First-principles data

Task: estimate the r2SCAN+U result for Ba2NiPdO5 [No. 12].
Answer: formation energy -1.88 eV/atom